Q: What does PET-OMat-S (machine-learned potential) give for half-Heusler MnPtSn?
A: The conventional cell volume (12 atoms) is 239.6 Å³.

Task: estimate the r2SCAN result for BaCaO₆Th₂ (P3̄m1).
Answer: conventional cell volume 166.2 Å³ and number of formula units Z 1

Task: estimate the PBEsol result for CTiZr (R3̄m).
Answer: conventional cell volume (hexagonal axes) 265.7 Å³ and number of formula units Z 6

Q: What does r2SCAN give for GePrTi (P4/nmm)?
A: The conventional cell volume is 138.8 Å³ and the number of atoms in the cell is 6.